Simulation summary

Q: What does r2SCAN+rVV10 give for C19H13NO (space group P-1, No. 2)?
A: The electrons per atom (filled shells, N 2p) is 3.3 and the band centre from the valence band top (filled shells, N 2p) is -6.47 eV.

Q: What does r2SCAN meta-GGA give for AlFe5Ti4 (space group P4/mmm, No. 123)?
A: The electrons per atom (filled shells, Ti 3d) is 2.9, the band centre from the Fermi level (filled shells, Ti 3d) is -2.05 eV, the electrons per atom (filled shells, Fe 3d) is 7.0, the band centre from the Fermi level (filled shells, Fe 3d) is -1.54 eV, the electrons per atom (filled shells, Al 3p) is 2.4 and the band centre from the Fermi level (filled shells, Al 3p) is -3.37 eV.

Q: What does r2SCAN+rVV10 give for RbLiBeTe2 (space group I-4m2)?
A: The electrons per atom (filled shells, Rb 4p) is 6.0, the band centre from the valence band top (filled shells, Rb 4p) is -11.18 eV, the electrons per atom (filled shells, Te 5s) is 1.7, the band centre from the valence band top (filled shells, Te 5s) is -10.25 eV, the electrons per atom (filled shells, Te 5p) is 4.8 and the band centre from the valence band top (filled shells, Te 5p) is -1.74 eV.

Task: estimate the r2SCAN+U result for BaMn3C4O12 (space group R32, No. 155).
Answer: electrons per atom (filled shells, O 2p) 4.9 and band centre from the valence band top (filled shells, O 2p) -4.31 eV

Task: estimate the r2SCAN meta-GGA result for GaZnRh (space group Pmmm, No. 47).
Answer: electrons per atom (filled shells, Ga 4p) 2.2 and band centre from the Fermi level (filled shells, Ga 4p) -3.87 eV

Q: What does r2SCAN meta-GGA give for Zn6Sr (space group Pnma, No. 62)?
A: The electrons per atom (filled shells, Zn 3d) is 10 and the band centre from the Fermi level (filled shells, Zn 3d) is -7.76 eV.

Task: estimate the r2SCAN meta-GGA result for PdEuAt4O12 (space group C2, No. 5).
Answer: electrons per atom (filled shells, At 6p) 2.1, band centre from the Fermi level (filled shells, At 6p) -7.77 eV, electrons per atom (filled shells, O 2p) 4.9 and band centre from the Fermi level (filled shells, O 2p) -5.21 eV

Q: What does r2SCAN+U give for Ba2V3O9 (space group P21)?
A: The electrons per atom (filled shells, Ba 5p) is 5.9, the band centre from the valence band top (filled shells, Ba 5p) is -10.94 eV, the electrons per atom (filled shells, V 3d) is 2.9, the band centre from the valence band top (filled shells, V 3d) is -3.82 eV, the electrons per atom (filled shells, O 2p) is 4.9 and the band centre from the valence band top (filled shells, O 2p) is -3.01 eV.